First-principles data

## GeF3(NMe2), 200 °C
B3LYP-D3(BJ) saddle energies with OrbMol vibrations in transition-state theory and a hole-coating simulation results
log10 of the precursor exposure needed to coat the hole, in Pa·s: 3.39
log₁₀ θ (slower surface): -0.36